DFT results

Formula & Symmetry & Case & Method & Remark & Result \\
\hline
monoclinic Cu(NH₃)₅F₂·NH₃ & P2₁ & - & r2SCAN+rVV10 & - & ∂E_g/∂p -10.4 meV/GPa; theoretical dE_g/d ln V 0.26 eV; inverse volume compressibility 24.8 GPa \\
LaYIn2 & P4/mmm & - & r2SCAN meta-GGA & - & unscreened Drude plasma energy 3.57 eV; lowest-energy plasmon 11.96 eV; localised surface plasmon Q factor (−ε_1/ε_2) for 633 nm light 0.23; fraction of incident sunlight absorbed by an opaque specimen 39 %; VLT (10 nm film) 20 %; energy width ΔE of the hyperbolic window 0.00 eV \\
hexagonal ytterbium nickel phosphide Yb₂Ni₁₂P₇ & P6̄ & As at the P position (3-fold site), 1 in 14 & DFT (PBEsol) & doubtful: the average over energy may be far from the value at the Fermi level itself, and can even change the other way & average DOS within approximately ±0.4 eV of the Fermi level 1.159 states/eV per atom \\
monoclinic C₆H₁₂Cl₂MnN₄O₂ & P2₁/c & - & r2SCAN+rVV10 & - & b-axis electron effective mass 9.6 m0; electron mass parallel to the a-axis 12 m0 \\
cubic francium potassium arsenide FrK₂As & Fm3̄m & (100) surface & DFT (PBEsol) & - & WF 1.7 eV \\
MgLa2FeS6 & R-3 & - & HSE06 hybrid DFT & - & magnetic moment per atom 0.1 Bohr magnetons per atom \\
monoclinic titanium molybdenum tungsten germanide Ti₆MoWGe₄ & C2/m & - & DFT (PBEsol) & - & lowest optical phonon frequency at Γ (imaginary shown as negative) 99.28 1/cm \\
tetragonal yttrium ruthenium zinc boride Y₂Ru₅ZnB₂ & P4/mbm & - & r2SCAN meta-GGA & - & 4d-projected local density of states at the Fermi level per eV per yttrium atom 0.28; 4d-projected local density of states at the Fermi level per eV per ruthenium atom 1.34; 3d-projected local density of states at the Fermi level per eV per zinc atom 0.053; 2p-projected local density of states at the Fermi level per eV per boron atom 0.26 \\
monoclinic neodymium iridium oxide Nd₃IrO₇ & P2₁/c & - & r2SCAN meta-GGA & 4f levels left out & formation energy relative to the convex hull 0.0 meV/atom; crystal density 7.96 g/cc; net moment of the non-4f electrons 0.00 μB per formula unit; formation energy per atom including spin-orbit coupling -2.812 eV atom⁻¹ \\
La10S19 & P42/n & (100) surface, ending in S over La2S2, from the bulk band edges & r2SCAN meta-GGA & - & surface ionization potential (IP) 4.5 eV \\
LaIrI & P-3m1 & - & r2SCAN+rVV10 & - & L* value 68; a* (CIELAB colour) 1; b* coordinate in CIELAB colour space -2; CIELAB chroma C* 3 \\
Mn3Hg & P-4m2 & double counting: fixed, kelvin: 600 & PBEsol+DMFT at 600 K with a fixed double counting, paramagnetic & - & PM-state E_gap (DMFT) 0.0 eV; maximum persistent local moment μ_loc (one Cartesian component, paramagnetic DMFT) 3.70 μB; highest DMFT-calculated instantaneous local moment along the quantization axis 3.78 μB \\
hexagonal Ba-Zn-Cd compound Ba₅Zn₃Cd₃ & P6̄m2 & - & HSE06 hybrid DFT & - & average DOS within approximately ±0.4 eV of the Fermi level 0.771 states/eV per atom \\
orthorhombic La-Ga-Al compound La₆Ga₂Al & Immm & - & r2SCAN meta-GGA & - & ρλ along the worst axis 50.6 ×10⁻¹⁶ Ω m²; charge-current spin polarization P_j 8 % \\
orthorhombic Mg₃TeSe₂ & Immm & - & r2SCAN meta-GGA & doubtful & electron band mass 0.28 m0 \\
Zr6SnO2F22 & P63mc & - & r2SCAN meta-GGA & - & m_h (∥ ab) 15 m0 \\